DFT results

| Crystal | Symmetry | Theory | Remark | Photon energy at which the direct absorption coefficient reaches 1 μm⁻¹ [eV] | Calculated optical absorption onset relative to E$_g$ [eV] | Photon energy at which the direct absorption coefficient reaches 10 μm⁻¹ [eV] | Absorption coefficient at 589 nm from direct transitions [per μm] | Ideal solar conversion efficiency of a 0.5 micron thick PV cell without phonon-assisted absorption [%] |
|---|---|---|---|---|---|---|---|---|
| SrNiF5 | P21/c | r²SCAN+U shifted to the HSE06 gap | - | 4.01 | 0.07 | 4.95 | 0.00 | 0.0 |
| C$_4$H$_4$N$_6$ | Fdd2, #43 | r²SCAN+rVV10 shifted to the HSE06 gap | - | 5.63 | 0.00 | 5.67 | 0.00 | 0.0 |
| Rb2TcBr4F2 | C2/m | r²SCAN+rVV10 shifted to the HSE06 gap | - | 3.01 | 0.16 | 3.28 | 0.00 | 4.1 |
| C13H21BrMgO | P-1 | r²SCAN+rVV10 shifted to the HSE06 gap | - | 5.12 | 0.03 | 5.16 | 0.00 | 0.0 |
| YClF$_2$ | Cmcm, #63 | r²SCAN shifted to the HSE06 gap | - | 7.06 | 0.52 | 7.51 | 0.00 | 0.0 |
| Pt$_2$MgLi$_2$O$_6$ | C2/m, #12 | r²SCAN shifted to the HSE06 gap | - | 4.04 | 0.29 | 4.23 | 0.00 | 0.0 |
| Nb$_2$TmRb$_3$O$_8$ | P$\bar{3}$m1, #164 | r²SCAN shifted to the HSE06 gap | 4f levels left out | 6.09 | 0.11 | 6.52 | 0.00 | 0.0 |
| CaSe$_2$O$_6$ | P2$_1$/c, #14 | r²SCAN shifted to the HSE06 gap | - | 5.27 | 0.21 | 5.35 | 0.00 | 0.0 |
| Cs$_8$H$_5$F$_3$ | R$\bar{3}$m, #166 | r²SCAN+rVV10 shifted to the HSE06 gap | - | 3.63 | 0.06 | 4.61 | 0.00 | 0.7 |
| CeBaNaCl$_6$ | P$\bar{3}$1c, #163 | r²SCAN+U shifted to the HSE06 gap | - | 6.30 | 1.46 | 7.90 | 0.00 | 0.0 |
| PmTlGeBr$_6$ | P312, #149 | r²SCAN+rVV10 shifted to the HSE06 gap | 4f levels left out | 4.19 | 0.33 | 4.20 | 0.00 | 0.0 |
| K2ReBr6 | C2/m | r²SCAN+rVV10 shifted to the HSE06 gap | - | 3.02 | 0.37 | 3.08 | 0.00 | 3.3 |
| K4Sc3GaO8 | R-3m | r²SCAN shifted to the HSE06 gap | - | 5.04 | 0.07 | 5.96 | 0.00 | 0.0 |
| SnDyRbCl$_6$ | P312, #149 | r²SCAN+rVV10 shifted to the HSE06 gap | 4f levels left out | 4.84 | 0.05 | 4.91 | 0.00 | 0.0 |
| Ca$_2$Rb$_3$Cl$_2$F$_5$ | I4/mmm, #139 | r²SCAN shifted to the HSE06 gap | - | 7.02 | 0.08 | 8.38 | 0.00 | 0.0 |
| MgZnS2 | P-4m2 | r²SCAN shifted to the HSE06 gap | - | 3.83 | 0.02 | 4.84 | 0.00 | 0.2 |
| K3Li2Ba3Al4O2(BO3)6F | P-62c | r²SCAN shifted to the HSE06 gap | - | 6.84 | 0.95 | 7.92 | 0.00 | 0.0 |
| USrTlBr$_6$ | P$\bar{3}$1c, #163 | r²SCAN+U shifted to the HSE06 gap | - | 3.04 | 0.02 | 3.53 | 0.00 | 4.0 |
| Ba$_2$SI$_2$ | R$\bar{3}$m, #166 | r²SCAN+rVV10 shifted to the HSE06 gap | - | 3.90 | 0.28 | 4.04 | 0.00 | 0.1 |
| MgLiPSe$_4$ | I$\bar{4}$, #82 | r²SCAN+rVV10 shifted to the HSE06 gap | - | 3.21 | 0.54 | 3.92 | 0.00 | 2.5 |
| CrRb$_2$O$_4$ | Pnma, #62 | r²SCAN shifted to the HSE06 gap | - | 4.64 | 0.04 | 4.69 | 0.00 | 0.0 |
| Cs$_6$H$_2$Br$_3$Cl | C2/m, #12 | r²SCAN+rVV10 shifted to the HSE06 gap | - | 4.50 | 0.14 | 4.74 | 0.00 | 0.0 |
| SnHPO4 | P21/c | r²SCAN+rVV10 shifted to the HSE06 gap | - | 5.06 | 0.61 | 5.56 | 0.00 | 0.0 |
| K2MnU3O11 | R-3c | r²SCAN+U shifted to the HSE06 gap | - | 3.11 | 0.02 | 3.72 | 0.00 | 3.3 |